Simulation summary

1. half-Heusler titanium cobalt antimonide: r2SCAN+SOC (remark: The undoped crystal's own electrons and holes change the coefficient by 10 μV/K or more up to 10¹⁸ per cm³ at 900 K, and the second set's often at heavier doping and lower temperature too. Those values hang on the gap, and on giving electrons and holes the same relaxation time. HSE06 gives these bands a gap of 1.40 eV) S (undoped, τ ∝ 1/DOS, 600 K) -60 uV/K, S (undoped, τ ∝ 1/DOS, 900 K) -177 uV/K
2. Cd1 Mg1 Se1 Te1 (I2$_1$2$_1$2$_1$, orthorhombic): r2SCAN+SOC S (undoped, τ ∝ 1/DOS, 900 K) -919 uV/K
3. Ba2PbUO6 (Fm-3m): r2SCAN+SOC (remark: The undoped crystal's own electrons and holes change the coefficient by 10 μV/K or more up to 10¹⁸ per cm³ at 900 K, and the second set's often at heavier doping and lower temperature too. Those values hang on the gap, and on giving electrons and holes the same relaxation time. r2SCAN usually makes a gap too narrow. HSE06 gives these bands a gap of 2.46 eV) S (undoped, τ ∝ 1/DOS, 600 K) 1000 uV/K, S (undoped, τ ∝ 1/DOS, 900 K) 734 uV/K
4. ζ-vanadium(V) oxide: r2SCAN+SOC (remark: The holes are so heavy that they may hop rather than move in bands, which the calculation assumes) S (undoped, τ ∝ 1/DOS, 900 K) -837 uV/K
5. AuGa5Te8 (C2): r2SCAN+SOC (remark: The undoped crystal's own electrons and holes change the coefficient by 10 μV/K or more up to 10¹⁸ per cm³ at 300 K, up to 10¹⁹ at 600 K and up to 10²⁰ at 900 K, and the second set's often at heavier doping and lower temperature too. Those values, of which some even have their sign reversed, hang on the gap, and on giving electrons and holes the same relaxation time. r2SCAN usually makes a gap too narrow. HSE06 gives these bands a gap of 0.44 eV) S (undoped, τ ∝ 1/DOS, 300 K) -191 uV/K, S (undoped, τ ∝ 1/DOS, 600 K) -136 uV/K, S (undoped, τ ∝ 1/DOS, 900 K) -118 uV/K
6. Cd1 Hg2 Mg1 Te4 (I$\bar{4}$2m, tetragonal): r2SCAN+SOC (remark: The undoped crystal's own electrons and holes change the coefficient by 10 μV/K or more up to 10¹⁸ per cm³ at 600 K and up to 10¹⁹ at 900 K, and the second set's often at heavier doping and lower temperature too. Those values, of which some even have their sign reversed, hang on the gap, and on giving electrons and holes the same relaxation time. r2SCAN usually makes a gap too narrow. HSE06 gives these bands a gap of 0.85 eV) S (undoped, τ ∝ 1/DOS, 300 K) -836 uV/K, S (undoped, τ ∝ 1/DOS, 600 K) -408 uV/K, S (undoped, τ ∝ 1/DOS, 900 K) -267 uV/K
7. Cd1 K1 Sb1 (P4/nmm, tetragonal): HSE06+SOC S (undoped, τ ∝ 1/DOS, 300 K) -216 uV/K, S (undoped, τ ∝ 1/DOS, 600 K) -169 uV/K, S (undoped, τ ∝ 1/DOS, 900 K) -154 uV/K
8. N2 Sr1 Ti1 (P4/nmm, tetragonal): r2SCAN+SOC (remark: The undoped crystal's own electrons and holes change the coefficient by 10 μV/K or more up to 10¹⁸ per cm³ at 900 K, and the second set's often at heavier doping and lower temperature too. Those values hang on the gap, and on giving electrons and holes the same relaxation time. r2SCAN usually makes a gap too narrow. HSE06 gives these bands a gap of 1.94 eV) S (undoped, τ ∝ 1/DOS, 600 K) -889 uV/K, S (undoped, τ ∝ 1/DOS, 900 K) -641 uV/K
9. Be1 Hg3 Se4 (I$\bar{4}$2m, tetragonal): HSE06+SOC S (undoped, τ ∝ 1/DOS, 600 K) -593 uV/K, S (undoped, τ ∝ 1/DOS, 900 K) -384 uV/K
10. BaGaSnH (P3m1): r2SCAN+SOC (remark: The undoped crystal's own electrons and holes change the coefficient by 10 μV/K or more up to 10¹⁸ per cm³ at 600 K and up to 10¹⁹ at 900 K, and the second set's often at heavier doping and lower temperature too. Those values hang on the gap, and on giving electrons and holes the same relaxation time. r2SCAN usually makes a gap too narrow. HSE06 gives these bands a gap of 0.69 eV) S (undoped, τ ∝ 1/DOS, 300 K) -551 uV/K, S (undoped, τ ∝ 1/DOS, 600 K) -297 uV/K, S (undoped, τ ∝ 1/DOS, 900 K) -178 uV/K
11. InTeS (P21/c): r2SCAN+SOC (remark: The undoped crystal's own electrons and holes change the coefficient by 10 μV/K or more up to 10¹⁹ per cm³ at 300 K, up to 10²⁰ at 600 K and up to 10²⁰ at 900 K, and the second set's often at heavier doping and lower temperature too. Those values hang on the gap, and on giving electrons and holes the same relaxation time. r2SCAN usually makes a gap too narrow. HSE06 gives these bands a gap of 0.46 eV) S (undoped, τ ∝ 1/DOS, 300 K) -232 uV/K, S (undoped, τ ∝ 1/DOS, 600 K) -142 uV/K, S (undoped, τ ∝ 1/DOS, 900 K) -111 uV/K
12. Cu2 Nb8 O21 (C2/m, monoclinic): r2SCAN+SOC (remark: The undoped crystal's own electrons and holes change the coefficient by 10 μV/K or more up to 10¹⁸ per cm³ at 600 K and up to 10¹⁹ at 900 K, and the second set's often at heavier doping and lower temperature too. Those values, of which some even have their sign reversed, hang on the gap, and on giving electrons and holes the same relaxation time. r2SCAN usually makes a gap too narrow. HSE06 gives these bands a gap of 2.09 eV; The holes are so heavy that they may hop rather than move in bands, which the calculation assumes) S (undoped, τ ∝ 1/DOS, 600 K) -775 uV/K, S (undoped, τ ∝ 1/DOS, 900 K) -490 uV/K
13. Bi3 Sb1 Se6 (P2$_1$/m, monoclinic): r2SCAN+SOC (remark: The undoped crystal's own electrons and holes change the coefficient by 10 μV/K or more up to 10¹⁸ per cm³ at 600 K and up to 10¹⁹ at 900 K, and the second set's often at heavier doping and lower temperature too. Those values, of which some even have their sign reversed, hang on the gap, and on giving electrons and holes the same relaxation time. r2SCAN usually makes a gap too narrow. HSE06 gives these bands a gap of 0.86 eV) S (undoped, τ ∝ 1/DOS, 600 K) -527 uV/K, S (undoped, τ ∝ 1/DOS, 900 K) -361 uV/K
14. Cd4 Se1 Te3 (R3m, rhombohedral): r2SCAN+SOC (remark: The undoped crystal's own electrons and holes change the coefficient by 10 μV/K or more up to 10¹⁹ per cm³ at 900 K, and the second set's often at heavier doping and lower temperature too. Those values hang on the gap, and on giving electrons and holes the same relaxation time. r2SCAN usually makes a gap too narrow. HSE06 gives these bands a gap of 0.91 eV) S (undoped, τ ∝ 1/DOS, 300 K) -930 uV/K, S (undoped, τ ∝ 1/DOS, 600 K) -484 uV/K, S (undoped, τ ∝ 1/DOS, 900 K) -328 uV/K